First-principles data

Q: What does DFT (LDA) give for a 2D sheet of BiYO2I2 (space group P4mm) (1 layer)?
A: The energy of cleavage is 0.17 J/m2.

Q: What does DFT-r2SCAN give for copper indium disulfide(100) (space group Pnma) (12.8 Å film)?
A: The calculated energy gap is 1.11 eV.
In the lab, bulk CuInS2 (phase not stated) shows a band gap of 1.55 eV (77 K).

Task: estimate the DFT-r2SCAN result for Fr3BiF8 (space group P63mc).
Answer: nearest-neighbour bond length d(Bi–F) 2.06 angstrom and nearest-neighbour bond length d(Fr–F) 3.06 angstrom

Q: What does DFT-HSE06 give for Co2TaYSb2 (space group Pmn2_1)?
A: The calculated energy gap is 1.37 eV.

Task: estimate the DFT-r2SCAN result for Mg2Ag2Zn (space group C2/m).
Answer: ε′(633 nm) -11 and ε″(633 nm) 20

Q: What does r²SCAN+rVV10 give for Fr2NpS3 (space group C2/c)?
A: The energy separation between the spin-up and spin-down valence band maxima is 1.03 eV and the conduction band edge splitting ΔEc between spin channels is 1.05 eV.

Q: What does r²SCAN+rVV10 give for Fm-3m Co(100) on Pna21 LiB3O5(100)?
A: The shortest interatomic distance across the interface is 2.10 angstrom and the dipole potential step across the interface is 0.24 eV.

Q: What does PET-OMAD-S (machine-learned potential) give for Ge2Sn3 (space group Imma) (remark: without LO-TO splitting)?
A: The highest Γ-point phonon frequency is 224 cm^-1.